DFT results

According to DFT-r2SCAN, Ni3VSe2S2 (Cmm2) has a bulk over shear modulus of 2.00, a longitudinal sound speed of 4.05 km/s, a transverse sound speed of 2.22 km/s, a mean sound speed of 2.47 km/s, a Debye temperature of 276 K and a minimum lattice thermal conductivity of 0.66 W/(m K).
At the DFT-r2SCAN level, RbKIn2Pb2 (P4mm) shows a quadrupole coupling size (K) of 0.581 MHz, a highest NQR line (K) of 0.291 MHz, a field gradient Vzz (In) of -7.86 ×10²¹ V/m², a field gradient's asymmetry (In) of 0.09, a quadrupole coupling size (In) of 147 MHz and a highest NQR line (In) of 24.4 MHz.